DFT results

Formula	Symmetry	System	Theory	Remark	Result
Nb3Ni2AgAl15	Cm, No. 8	-	DFT-r2SCAN	-	density of states within about 0.4 eV of the Fermi energy 0.409 states/eV per atom
wolframite-type gallium tantalate	-	-	DFT-r2SCAN	-	average volume of gallium atoms by Bader partitioning 7.0 Å³; average volume of tantalum atoms by Bader partitioning 9.0 Å³; average volume of oxygen atoms by Bader partitioning 11.9 Å³
ordered In0.5Ga0.5S	P6_3mc, No. 186	nanosheet, layer number N = 1	r²SCAN+D3(BJ)	doubtful	surface ionization energy 6.79 eV
AgPbInCl6	P-31c, No. 163	-	r²SCAN+rVV10	-	E_above_hull 31 meV/atom; crystal binding energy relative to isolated atoms 3.12 eV atom⁻¹; ρ 4.43 g/cc; heat of formation with spin-orbit effects included -1.219 eV atom⁻¹